- orthorhombic Mn3Co2Ge5 (manganese cobalt germanide) in P212121, orthorhombic: r2SCAN meta-GGA volume of the unit cell 533.6 Å³, number of formula units Z 4
- monoclinic Tl3CeAc2Se6 (thallium cerium actinium selenide) in C2/m, monoclinic: r2SCAN+rVV10 conventional cell volume (24 atoms) 788.9 Å³
- omeiite (OsAs2): r2SCAN meta-GGA unit cell volume (Z = 2) 102.4 Å³, volume per atom 17.06 Å³
- Cs2VO3 in Cmcm: r2SCAN+U cell volume V 545.3 Å³, number of atoms in the cell 24, volume per atom 22.72 Å³
- Ta2AlSe2 in R-3m: r2SCAN+D3(BJ) cell volume V (hexagonal axes, Z = 3) 293.4 Å³
- cubic MgRh2Zn intermetallic in Fm-3m, cubic: DFT (PBEsol) unit-cell volume 220.6 Å³, number of formula units Z 4
- cubic HfPtCo4 intermetallic in F-43m, cubic: SevenNet-0 (machine-learned potential) volume of the conventional unit cell 313.6 Å³, number of formula units Z 4
- Ga6P2AsSb3 in P3m1: GAM unit cell volume (12 atoms) 320.3 Å³, volume per atom 26.69 Å³
- BSe in R-3m: r2SCAN meta-GGA unit cell volume (hexagonal axes, 12 atoms) 205.4 Å³, volume per atom 17.12 Å³
- K2HgTe in Fm-3m: DFT-LDA cell volume 500.3 Å³, number of atoms in the cell 16, volume per atom 31.27 Å³
- monoclinic FeMn2Pd2Ni3 intermetallic in P2/m, monoclinic: MACE-MPA-0 (machine-learned potential) (remark: not the ground state) cell volume V 105.1 Å³, number of formula units Z 1, volume per atom 13.14 Å³
- tetragonal ZnLiPO4 in I-4, tetragonal: DFT (PBEsol) cell volume 166.0 Å³, number of atoms in the cell 14